First-principles data

Crystal, Space group, Functional, Real part of the dielectric function at 633 nm, Imaginary part of the dielectric function at 633 nm
Nb5Zr, Cmmm, DFT (r2SCAN), -5.2, 16
CuInRhZn, F-43m, DFT (r2SCAN), -4.9, 8.3
GeHf2Pd2, P4/mbm, DFT (r2SCAN), 3.1, 24
MgRhSi2Y, C2/m, DFT (r2SCAN), 5.5, 18
Hg2Rh, P4/mmm, DFT (r2SCAN), -1.8, 7.2
Mg2NiP, Amm2, DFT (r2SCAN), -4.5, 11
HfNi8Sc3, R3m, DFT (r2SCAN), -18, 21
ScZr2, Cmcm, DFT (r2SCAN), -0.98, 25
AlCu3Ni2, Cmmm, DFT (r2SCAN), -6.6, 19
Ga3IrSc4, Pmm2, DFT (r2SCAN), -3.2, 16
Ag5Sr5Zn2, C2/m, DFT (r2SCAN), -9.9, 10
GeInPt, R-3m, DFT (r2SCAN), -5.3, 13